Simulation summary

Within r2SCAN with spin–orbit coupling, electrons in CuCdAlS3 in Cm is found to have a Seebeck coefficient at 900 K (doping 1e+18 per cm³) of -441 μV/K, a Seebeck coefficient at 900 K (doping 1e+19 per cm³) of -252 μV/K and a Seebeck coefficient at 900 K (doping 1e+20 per cm³) of -98 μV/K.
Electrons in NdOBr in P4/nmm was studied in r2SCAN with spin–orbit coupling, where its Seebeck coefficient at 900 K (doping 1e+18 per cm³) equals -812 μV/K, its Seebeck coefficient at 900 K (doping 1e+19 per cm³) equals -613 μV/K, its Seebeck coefficient at 900 K (doping 1e+20 per cm³) equals -415 μV/K and its Seebeck coefficient at 900 K (doping 1e+21 per cm³) equals -222 μV/K.
Holes in Cd2ZnTe2Se in Cmc21 was studied in HSE06 with spin–orbit coupling, where its Seebeck coefficient at 900 K (doping 1e+18 per cm³) equals 621 μV/K, its Seebeck coefficient at 900 K (doping 1e+19 per cm³) equals 424 μV/K, its Seebeck coefficient at 900 K (doping 1e+20 per cm³) equals 239 μV/K and its Seebeck coefficient at 900 K (doping 1e+21 per cm³) equals 86 μV/K.
Within r2SCAN with spin–orbit coupling, hole-type charge carriers in Y4N2Te2S in C2/m, monoclinic (remark: The undoped crystal's own electrons and holes change the coefficient by 10 μV/K or more up to 10¹⁸ per cm³ at 900 K, and the second set's often at heavier doping and lower temperature too. Those values hang on the gap, and on giving electrons and holes the same relaxation time. r2SCAN usually makes a gap too narrow. HSE06 gives these bands a gap of 1.51 eV) is found to have a Seebeck coefficient at 900 K (doping 1e+18 per cm³) of 610 μV/K, a Seebeck coefficient at 900 K (doping 1e+19 per cm³) of 445 μV/K, a Seebeck coefficient at 900 K (doping 1e+20 per cm³) of 255 μV/K and a Seebeck coefficient at 900 K (doping 1e+21 per cm³) of 114 μV/K.
Within r2SCAN with spin–orbit coupling, hole-type charge carriers in perovskite holmium scandium oxide is found to have a Seebeck coefficient at 900 K (doping 1e+18 per cm³) of 788 μV/K, a Seebeck coefficient at 900 K (doping 1e+19 per cm³) of 590 μV/K, a Seebeck coefficient at 900 K (doping 1e+20 per cm³) of 394 μV/K and a Seebeck coefficient at 900 K (doping 1e+21 per cm³) of 210 μV/K.
Within r2SCAN with spin–orbit coupling, conduction electrons in CaV2O2F8 in C2/m, monoclinic (remark: The electrons are so heavy that they may hop rather than move in bands, which the calculation assumes) is found to have a Seebeck coefficient at 900 K (doping 1e+18 per cm³) of -856 μV/K, a Seebeck coefficient at 900 K (doping 1e+19 per cm³) of -658 μV/K, a Seebeck coefficient at 900 K (doping 1e+20 per cm³) of -459 μV/K and a Seebeck coefficient at 900 K (doping 1e+21 per cm³) of -258 μV/K.
Conduction electrons in KErO2 in R-3m, rhombohedral was studied in r2SCAN with spin–orbit coupling, where its Seebeck coefficient at 900 K (doping 1e+18 per cm³) equals -691 μV/K, its Seebeck coefficient at 900 K (doping 1e+19 per cm³) equals -493 μV/K, its Seebeck coefficient at 900 K (doping 1e+20 per cm³) equals -298 μV/K and its Seebeck coefficient at 900 K (doping 1e+21 per cm³) equals -127 μV/K.
Within r2SCAN with spin–orbit coupling, conduction electrons in B2 ruthenium monosilicide (remark: The undoped crystal's own electrons and holes change the coefficient by 10 μV/K or more up to 10²¹ per cm³ at 300 K, up to 10²¹ at 600 K and up to 10²¹ at 900 K, and the second set's often at heavier doping and lower temperature too. Those values hang on the overlap, and on giving electrons and holes the same relaxation time. HSE06 gives these bands no gap) is found to have a Seebeck coefficient at 900 K (doping 1e+18 per cm³) of -9 μV/K, a Seebeck coefficient at 900 K (doping 1e+19 per cm³) of -9 μV/K, a Seebeck coefficient at 900 K (doping 1e+20 per cm³) of -9 μV/K and a Seebeck coefficient at 900 K (doping 1e+21 per cm³) of -9 μV/K.